DFT results

When Si substituting for As in Pt5NiAs [Pmmm] (1 in 4) is calculated with PBEsol, the a-axis lattice constant is 3.861 angstrom, the b-axis length is 3.859 angstrom, the lattice parameter c is 7.066 angstrom, the average of the 8 shortest interatomic distances from the doping site is 2.460 angstrom and the per-atom volume change ΔV/V0 is -0.958 %.
When InGa5As6 (indium gallium arsenide) [R3, rhombohedral] is calculated with MN12-SX, the computed Eg (direct) is 0.956 eV.
When Tl2SnTe5 (thallium tin telluride) [I4/mcm, tetragonal] is calculated with r2SCAN+rVV10, the bulk modulus B is 27 GPa.
When PbCl2(001) covered by TiO2(100) (P42/mnm), coincidence cell 3 is calculated with r2SCAN+rVV10 with HSE06 band edges, the valence band discontinuity ΔEv (positive if higher in the film) is -0.390 eV and the conduction band discontinuity ΔEc (positive if higher in the film) is -1.27 eV.